AgCuCl4 in P-1, no. 2 was studied in r2SCAN+D4, where its total spin moment equals 0.00 μB/formula unit.
YRu4Sn6 in I-42m was studied in r²SCAN, where its total spin moment equals 0.00 μB/formula unit.
Ti4CoBi2 in I4/mcm, no. 140 was studied in GGA-PBE, where its total spin moment equals 0.00 μB/formula unit.
Within r²SCAN, SrCu5Al7 in Imm2, no. 44 is found to have a total spin moment of 0.00 μB/formula unit.
Within r²SCAN, Zr6FeAu2 in P-62m, no. 189 is found to have a total spin moment of 0.11 μB/formula unit.
Ru2Al3 in I4/mmm, no. 139 was studied in r²SCAN, where its total spin moment equals 0.00 μB/formula unit.
Within r2SCAN+rVV10, kesterite copper cadmium tin sulfide is found to have a total spin moment of 0.00 μB/formula unit.
Within r²SCAN, Tm5PdGe2 in Cmcm, no. 63 (remark: 4f moments left out) is found to have a total spin moment of 0.00 μB/formula unit.
potassium chromite (KCrO2) in Cmcm, no. 63 was studied in PBEsol+SOC, where its total spin moment equals 0.00 μB/formula unit.
α-molybdenum trichloride in C2/m, no. 12 was studied in vdW-DF-cx, where its total spin moment equals 0.00 μB/formula unit.
Fe3PdP4 in Pm, no. 6 was studied in r²SCAN, where its total spin moment equals 0.5 μB/formula unit.
Within r²SCAN, NaSr2AsF10 in Cmcm, no. 63 is found to have a total spin moment of 0.00 μB/formula unit.
Cs3MoBr6 in P21/c, no. 14 was studied in r2SCAN+U+rVV10, where its total spin moment equals 0.00 μB/formula unit.
TbBiCl6 in Amm2, no. 38 was studied in r2SCAN+rVV10 (remark: 4f moments left out), where its total spin moment equals 0.00 μB/formula unit.
FePdNi in Imm2 was studied in LDA, where its total spin moment equals 3.68 μB/formula unit.
FePt2Mn in Cmmm, no. 65 was studied in LDA (remark: other calculations of this phase find no net moment), where its total spin moment equals 7.40 μB/formula unit.
Within HSE, OsS2I12 in C2/m (remark: another spin order may be lower) is found to have a total spin moment of 2.00 μB/formula unit.
Within r2SCAN+rVV10, CdZnMnTe3 in Imm2, no. 44 is found to have a total spin moment of 0.00 μB/formula unit.
rosiaite-type lead metaantimonate was studied in r2SCAN+rVV10, where its total spin moment equals 0.00 μB/formula unit.
KPbSnH in P3m1 was studied in r2SCAN+rVV10, where its total spin moment equals 0.00 μB/formula unit.
Within r²SCAN, Rb5Au4O8F in Pmmm, no. 47 is found to have a total spin moment of 0.00 μB/formula unit.
Within r²SCAN, Zn2InPN4 in Pmn21, no. 31 is found to have a total spin moment of 0.00 μB/formula unit.
Ba2Sn(BO3)2 in C2/m, no. 12 was studied in r²SCAN, where its total spin moment equals 0.00 μB/formula unit.
cubic SRO was studied in LDA, where its total spin moment equals 0.99 μB/formula unit.
ZrTi2Co6Ge3 in Immm, no. 71 was studied in r2SCAN+rVV10 (remark: another spin order may be lower), where its total spin moment equals 6.0 μB/formula unit.
Within r2SCAN+rVV10, GeBr2 in Cmcm is found to have a total spin moment of 0.00 μB/formula unit.
Within r2SCAN+U+rVV10, CsCoWCl6 in Pmma, no. 51 is found to have a total spin moment of 0.00 μB/formula unit.
NdYSbTe3 in P4/nmm, no. 129 was studied in r2SCAN+rVV10 (remark: 4f moments left out), where its total spin moment equals 0.00 μB/formula unit.
Mn2Fe5Pt in P4mm, no. 99 was studied in GGA-PBEsol (remark: another spin order may be lower), where its total spin moment equals 15.09 μB/formula unit.
Within r2SCAN+D3(BJ), inverse perovskite Sm3InN (remark: other calculations of this phase find no net moment) is found to have a total spin moment of 16.67 μB/formula unit.
Within r²SCAN, CrIrPt2 in P4/mmm, no. 123 is found to have a total spin moment of 2.5 μB/formula unit.
Within r²SCAN, Er3Cu4Ge4 in Immm, no. 71 (remark: 4f moments left out) is found to have a total spin moment of 0.00 μB/formula unit.